Simulation summary

Within r2SCAN+U+rVV10, CsPbFe2Cl8 (P-1) is found to have a site moments (Fe) of 3.71 μB.
ditantalum boride (001)/orthorhombic strontium zirconate (010) was studied in r2SCAN+rVV10, where its shortest distance across equals 2.06 Å and its interface dipole equals 2.34 eV.
Within LDA (VWN), CoB (Cmcm, #63) is found to have a density of states within about 0.2 eV of the Fermi level of 0.354 states/eV per atom and a mean Fermi velocity of 3.193 10⁵ m/s.
A silver-on-cobalt substitution (next to 4 Mn and 8 Ni) in MnFeCo2Ni4 (P4/mmm, #123) (on 1 of 8 sublattice sites) was studied in DFT-PBEsol, where its density of states within about 0.4 eV of the Fermi level equals 1.039 states/eV per atom, its spin polarisation near the Fermi level equals -11.20 %, its net spin moment of the cell equals 42.47 μB and its largest spin moment on one atom equals 2.993 μB.
Within PET-OMat-S (machine-learned potential), Hg4SeTe3 (Pm) (on the lattice of Cd4SeTe3) is found to have a lowest optical phonon at the zone centre (negative if imaginary) of 15.88 cm⁻¹.
Zr6Ir7Al16 (Fm-3m, #225) was studied in DFT (r2SCAN), where its rms displacement along one axis at 298 K (Zr) equals 0.082 Å, its rms displacement along one axis at 298 K (Ir) equals 0.064 Å and its rms displacement along one axis at 298 K (Al) equals 0.072 Å.
Hf2Sn (Cmmm) (-1% biaxial strain in the (100) plane) was studied in PET-OMat-S (machine-learned potential), where its energy relative to the unstrained cell equals 1.254 meV/atom and its mean in-plane stress, positive in tension equals -0.864 GPa.
Rb2ZrCl6 (R-3, #148) (+3.6% biaxial (11-20) strain at constant perpendicular cell length) was studied in HSE06+D3(BJ) (remark: doubtful: a control may not isolate what it is meant to, or may not be quite as described; without LO-TO splitting), where its top optical phonon equals 331 cm-1.
Cu3Co3S8 (R-3m) was studied in DFT (r2SCAN), where its energy of formation equals -0.41 eV/atom.
Within r2SCAN+rVV10, TlYGeTe3 (P21/m, #11) is found to have an energy above hull of 44 meV/atom, a cohesive energy of 3.85 eV/atom, a density of 6.14 g/cm³ and a formation energy with spin-orbit coupling of -0.780 eV/atom.
Within DFT (r2SCAN), the neutral palladium vacancy in Pd3In7 (Im-3m, #229) (palladium-rich environment) is found to have a unrelaxed formation energy of 1.94 eV and a change of net moment of 0.0 μB.
Within DFT (r2SCAN), Li4Ti3Nb2V3O16 (Cm) is found to have an energy of formation of -2.83 eV/atom.
CaIrGe2Si (I4mm, #107) was studied in DFT (r2SCAN), where its states at the Fermi level per eV per atom of its element (Ca 3d) equals 0.19, its states at the Fermi level per eV per atom of its element (Ir 5d) equals 0.36, its states at the Fermi level per eV per atom of its element (Ge 4s) equals 0.052, its states at the Fermi level per eV per atom of its element (Ge 4p) equals 0.21 and its states at the Fermi level per eV per atom of its element (Si 3p) equals 0.41.
Within hybrid DFT (HSE06), BaCaLaBiO6 (P42/nnm, #134) is found to have a theoretical band gap of 3.84 eV.
Within DFT (r2SCAN), La2Ni3IrSi4 (P-4m2, #115) is found to have an electrons per atom (filled shells, Ir 5d) of 8.0, a band centre from the Fermi level (filled shells, Ir 5d) of -3.49 eV, an electrons per atom (filled shells, Si 3p) of 2.9 and a band centre from the Fermi level (filled shells, Si 3p) of -3.54 eV.
SrIr3Ge2 (P6/mmm, #191) was studied in DFT (r2SCAN), where its elastic constant (C11) equals 282 GPa, its elastic constant (C12) equals 83.8 GPa, its elastic constant (C13) equals 127 GPa, its elastic constant (C33) equals 355 GPa and its elastic constant (C44) equals 90.4 GPa.
Zr3Sn3Ta2N2 (Fmmm, #69) was studied in DFT-PBEsol, where its elastic Debye temperature equals 329.1 K.
Within DFT-PBEsol, TiRhCuPb (F-43m, #216) is found to have a lowest optical phonon at the zone centre (negative if imaginary) of 100.5 cm⁻¹.
Within DFT (LDA), HfCo6Ge6 (P6/mmm) is found to have a density of states within about 0.4 eV of the Fermi level of 0.718 states/eV per atom.
Ti2Cr6C4AsP3 (Cm, #8) was studied in HSE12s, where its density of states within about 0.4 eV of the Fermi level equals 0.261 states/eV per atom, its spin polarisation near the Fermi level equals 10.82 % and its largest spin moment on one atom equals 2.848 μB.
Within r2SCANh, La12Sb3PO28 (C2/m) is found to have a theoretical band gap of 4.10 eV.
A sheet of ScBiTe3 (R3m) (1 layer) was studied in r2SCAN+D3(BJ), where its cleavage energy equals 0.39 J/m2.
Within DFT (r2SCAN), Zr2Rh on top of diamond(111) is found to have an interface energy of 2.59 J/m².
Cs2NaBiCl6 (Fm-3m) (on the r2SCAN+rVV10 structure) was studied in QSGW with the vertex, where its theoretical least direct gap equals 6.60 eV.